Calculated properties

Crystal, Space group, Functional, Result
Tl3MnFeSe4, C2, r²SCAN, cell volume V (Z = 2) 510.7 Å³
MnAlSi, Pnma, HSE, unit cell volume 140.6 Å³; number of formula units Z 4; volume per atom 11.72 Å³
Zr2Ga3, Cmcm, r2SCAN+rVV10, volume of the conventional unit cell (20 atoms) 363.8 Å³
Sn3Pt12Ti, P4/mmm, r²SCAN, unit-cell volume (16 atoms) 256.0 Å³